r²SCAN with independent particles and HSE06's gap, where absorption reaches 1 per μm predicts that GeS2 (Pbam) (gap: HSE06, wavelength: 589, thickness: 500) (remark: 0.36 eV above the gap) has an absorption onset (α = 1 μm⁻¹) of 2.77 eV.
r²SCAN with independent particles and HSE06's gap, where absorption reaches 1 per μm predicts that Li$_4$Re$_4$O$_7$SF$_{16}$ (Pm) (gap: HSE06, wavelength: 589, thickness: 500) has an absorption onset (α = 1 μm⁻¹) of 3.04 eV.